Simulation summary

vdW-DF-C09 predicts that Sc4In3N7 (I4/mmm) (I4/mmm chemical order, 19% hetero-pairs) (remark: doubtful: it includes the strain energy of another functional's geometry) has an energy relative to the I4mm ordering of -18.57 meV atom⁻¹. SG4 predicts that Pt2Ni2AgRu3 (P1) (remark: doubtful: it includes the strain energy of another functional's geometry) has an energy relative to the I4mm ordering of -30.17 meV atom⁻¹.